DFT results

Calculations on a Sr substitutional on Zr complexed with a Mg substitutional on Zr in m-ZrO2 with PBE0 (remark: the host may rearrange around Mg_Zr–Sr_Zr(0)) yield a metastable transition level ε(1-/0) measured from the VBM of 1.54 eV.

Calculations on DyCdInCl6 (space group P-31c) with r²SCAN+rVV10 yield an electron density-of-states effective mass of 0.73 mₑ, a Nc at 300 K of 1.6e+19 cm^-3, a spacing of the two lowest CBs of 0.14 eV, a hole effective mass mh* of 1.3 mₑ, a valence-band density-of-states effective mass of 2.0 mₑ and an effective valence band density of states (300 K) of 7e+19 cm^-3.

With DFT-r2SCAN, we obtain for Sc2Pd3Au3 (space group R32, rhombohedral) a DOS at EF of 0.51 per eV per atom.

Calculations on Ba2YGaTe5 (space group Cmc21, orthorhombic) with derived from AMSET without the carriers' screening of phonons (r²SCAN's bands fitted to HSE06's, with spin-orbit coupling), and from the phonons' Boltzmann equation (r²SCAN+rVV10) yield a zT_max (n-type, 300 K, calculated κ_lat) of 0.055.

Calculations on ZrTaN (space group P4/nmm) with DFT-r2SCAN yield an electric field gradient Vzz at Zr of -8.87 ×10²¹ V/m², an asymmetry parameter of the electric field gradient at Zr of 0.00, a modulus of the zirconium nuclear quadrupole coupling e²Qq/h of 37.8 MHz, a position of the highest-frequency peak in the zirconium NQR spectrum of 11.3 MHz, an electric field gradient Vzz at Ta of -9.24 ×10²¹ V/m² and an asymmetry parameter of the electric field gradient at Ta of 0.00.

Calculations on a Ni substitutional on Pt in PtAs (space group P-3m1, trigonal) (1 in 18) with DFT-HSE06 (remark: doubtful: it includes the strain energy of another functional's geometry) yield a ΔE_sub of 0.82 eV.

Calculations on C19H11N3 (space group P-1) with r²SCAN+rVV10 yield a ΔE_hull of 328 meV atom⁻¹, a cohesive energy per atom of 5.48 eV per atom and a mass density of 1.38 g/cm3.

Calculations on UGeH (space group Cmcm, orthorhombic) with DFT-r2SCAN yield a ΔE_hull of 0.0 meV atom⁻¹, a cohesive energy per atom of 4.43 eV per atom, a mass density of 10.71 g/cm3 and a SOC-corrected formation energy of -0.533 eV per atom.